crystal; symmetry; theory; remark; result
CoPt3Si8; Pm-3m; DFT (PBEsol); -; "cell volume 179.6 Å³; number of formula units Z 1"
Rb₂ZnSiTe₄; I4̄2m; HSE06 hybrid DFT; -; "cell volume V 557.6 Å³; number of atoms in the cell 16"
KN₃ (potassium nitride); R3̄m; SCAN+rVV10; -; "cell volume (hexagonal axes) 234.3 Å³; number of formula units Z 3; volume per atom 19.53 Å³"
Nb-Sn compound NbSn; P6/mmm; r2SCAN meta-GGA; -; volume of the conventional unit cell (Z = 3) 140.2 Å³
BaSrHfTiO₆; F4̄3m; DFT (PBE); -; "cell volume 542.3 Å³; number of formula units Z 4; volume per atom 13.56 Å³"
V₁₂GeAs₃; Fm3̄; DFT (PBEsol); -; "unit cell volume (64 atoms) 827.8 Å³; volume per atom 12.94 Å³"
Sr-Ca-Pd compound Sr₂Ca₃Pd₂; P1̄; r2SCAN meta-GGA; -; "unit cell volume 229.1 Å³; number of formula units Z 1"
TaP (tantalum phosphide); P6̄m2; DFT (PBE); -; "volume of the unit cell 31.86 Å³; number of formula units Z 1"
KBe2BO3Br2; R32; SevenNet-l3i5 (machine-learned potential); -; volume of the unit cell (hexagonal axes, 27 atoms) 497.6 Å³
Ge₄SeS₃; Pm; rev-vdW-DF2; -; "conventional cell volume 172.2 Å³; number of formula units Z 1"
InGa₂AlAs₄ (indium gallium aluminum arsenide); Cm; r2SCAN meta-GGA; -; unit cell volume (16 atoms) 386.0 Å³
Li-Hf-Rh-Sn compound LiHfRhSn; F4̄3m; DFT (PBEsol); -; "unit cell volume 257.7 Å³; number of atoms in the cell 16"
Mg4Cd2TeSe5; P1; r2SCAN meta-GGA; -; "unit cell volume 338.6 Å³; number of atoms in the cell 12"
LiCaF₃ (lithium calcium fluoride); Cmcm; r2SCAN meta-GGA; -; "unit cell volume (Z = 4) 217.2 Å³; volume per atom 10.86 Å³"
NbTaCN; P31m; r2SCAN meta-GGA; -; "unit-cell volume 141.8 Å³; number of formula units Z 3"
LuYTa₂O₈ (lutetium yttrium tantalum oxide); C2; r2SCAN meta-GGA; -; "unit cell volume (24 atoms) 289.0 Å³; volume per atom 12.04 Å³"
YCuRh₂C (yttrium copper rhodium carbide); P4/mmm; r2SCAN+D3(BJ)-ATM; -; "unit-cell volume (5 atoms) 70.34 Å³; volume per atom 14.07 Å³"
Ni-Rh-Pd-Ga compound NiRhPdGa; F4̄3m; PET-OMat-S (machine-learned potential); -; "cell volume 217.0 Å³; number of formula units Z 4"
InAl₄As₄Sb; R3m; GFN1-xTB (tight binding); -; "cell volume V (hexagonal axes) 696.0 Å³; number of atoms in the cell 30"
Sn₈TeS₇; R3; r2SCAN+rVV10; -; "cell volume (hexagonal axes) 1284 Å³; number of atoms in the cell 48; volume per atom 26.74 Å³"
Al5InN6; P-3m1; PBE+D4; -; "volume of the unit cell 107.2 Å³; number of formula units Z 1"
InAl₂P₂As; P6₃mc; HSE06 hybrid DFT; -; "volume of the unit cell 275.2 Å³; number of atoms in the cell 12"
TmHBrCl; P63mc; r2SCAN+rVV10; -; conventional cell volume (Z = 2) 158.6 Å³
BaSrHfSnO₆; I4̄; SevenNet-l3i5 (machine-learned potential); -; "unit cell volume (20 atoms) 286.3 Å³; volume per atom 14.31 Å³"
CsPN₂; Fd3̄m; MACE-MPA-0 (machine-learned potential); -; "unit-cell volume (Z = 8) 462.1 Å³; volume per atom 14.44 Å³"
KMnCl3; Pnma; r2SCAN+rVV10; -; "volume of the unit cell 473.8 Å³; number of formula units Z 4"
CuNbO₃ (copper niobium oxide); R3̄c; DFT (PBEsol); -; "cell volume V (hexagonal axes) 327.3 Å³; number of atoms in the cell 30"
Sr-Pb compound Sr₂Pb; P6₃/mmc; r2SCAN meta-GGA; -; "unit cell volume (6 atoms) 223.1 Å³; volume per atom 37.18 Å³"
Mg₂CdAsCl₃; P4/mmm; DFT (PBE); -; cell volume V (7 atoms) 160.1 Å³
Pd-Zn-Al compound Pd₂ZnAl₆; C2/m; r2SCAN meta-GGA; -; "cell volume (18 atoms) 270.4 Å³; volume per atom 15.02 Å³"
BeMg₂ZnS₄ (beryllium magnesium zinc sulfide); C2; HSE06 hybrid DFT; -; "unit cell volume 313.6 Å³; number of atoms in the cell 16"
KSbF₆; R3̄; r2SCAN meta-GGA; doubtful: two programs disagree under PBEsol; volume of the unit cell (hexagonal axes, 24 atoms) 357.4 Å³